DFT results

When pyrophanite (manganese(II) titanate) [R-3] (at 600 kelvin) is calculated with r2SCAN+U, the phonon frequency at which cumulative κ_lat reaches 50% of the total is 76 cm⁻¹ and the phonon frequency at which cumulative κ_lat reaches 90% of the total is 243 cm⁻¹.

When BiCdS2Cl [Pnma] (at 300 kelvin) is calculated with r2SCAN, the phonon frequency at which cumulative κ_lat reaches 50% of the total is 30 cm⁻¹ and the phonon frequency at which cumulative κ_lat reaches 90% of the total is 112 cm⁻¹.

When InTe (indium monotelluride) [R3m] (at 300 kelvin) is calculated with r2SCAN+rVV10, the phonon frequency at which cumulative κ_lat reaches 50% of the total is 31 cm⁻¹ and the phonon frequency at which cumulative κ_lat reaches 90% of the total is 57 cm⁻¹.

When monoclinic CuF2 [P21/c] (at 300 K) is calculated with r2SCAN, the phonon frequency at which cumulative κ_lat reaches 50% of the total is 83 cm⁻¹ and the phonon frequency at which cumulative κ_lat reaches 90% of the total is 271 cm⁻¹.

We ran r2SCAN on Ba2Cu(BO3)2 [C2/m] (at 600 K) and found that its phonon frequency at which cumulative κ_lat reaches 50% of the total is 57 cm⁻¹ and its phonon frequency at which cumulative κ_lat reaches 90% of the total is 219 cm⁻¹.

When Y2AgAuO4 [P-6m2] (at 300 kelvin) is calculated with r2SCAN, the phonon frequency at which cumulative κ_lat reaches 50% of the total is 47 cm⁻¹ and the phonon frequency at which cumulative κ_lat reaches 90% of the total is 184 cm⁻¹.

When LiLuF4 [I41/a] (at 300 K) is calculated with r2SCAN, the phonon frequency at which cumulative κ_lat reaches 50% of the total is 46 cm⁻¹ and the phonon frequency at which cumulative κ_lat reaches 90% of the total is 176 cm⁻¹.

We ran r2SCAN+rVV10 on K2SrCeSe4 [P2/m] (at 300 kelvin) and found that its phonon frequency at which cumulative κ_lat reaches 50% of the total is 57 cm⁻¹ and its phonon frequency at which cumulative κ_lat reaches 90% of the total is 121 cm⁻¹.

We ran r2SCAN on BiAlCrO6 [P4_2nm] (at 600 kelvin) and found that its phonon frequency at which cumulative κ_lat reaches 50% of the total is 73 cm⁻¹ and its phonon frequency at which cumulative κ_lat reaches 90% of the total is 260 cm⁻¹.

We ran r2SCAN on KCaBe2(BO3)2F [P-31c] (at 600 kelvin) and found that its phonon frequency at which cumulative κ_lat reaches 50% of the total is 104 cm⁻¹ and its phonon frequency at which cumulative κ_lat reaches 90% of the total is 626 cm⁻¹.

When scheelite-type lithium scandium tetrafluoride (at 300 kelvin) is calculated with r2SCAN, the phonon frequency at which cumulative κ_lat reaches 50% of the total is 79 cm⁻¹ and the phonon frequency at which cumulative κ_lat reaches 90% of the total is 301 cm⁻¹.

We ran r2SCAN+U on Ni2V2O7 (nickel pyrovanadate) [P2_1/c] (at 600 kelvin) and found that its phonon frequency at which cumulative κ_lat reaches 50% of the total is 68 cm⁻¹ and its phonon frequency at which cumulative κ_lat reaches 90% of the total is 123 cm⁻¹.